First-principles data

Within DFT-r2SCAN, LaMoN3 (#161) is found to have a unit cell volume (hexagonal axes) of 393.9 Å³ and a number of formula units Z of 6.
BeHg3Te4 (#215) was studied in DFT-PBEsol, where its unit cell volume (8 atoms) equals 247.1 Å³ and its volume per atom equals 30.88 Å³.
Within DFT-r2SCAN, Ga4LaPd3 (#123) is found to have a unit cell volume (Z = 1) of 151.1 Å³ and a volume per atom of 18.89 Å³.
Within r2SCAN+rVV10, AgTa2Te6Y (#8) is found to have a unit cell volume (20 atoms) of 586.4 Å³.